Computed values

When trigonal Ag2CaSrP2 (#164) is calculated with PET-MAD-S 1.6 (machine-learned potential), the bulk modulus B is 61 GPa.
We ran HSE12 on cubic PbZn2O4 (#227) and found that its bulk modulus B is 162 GPa.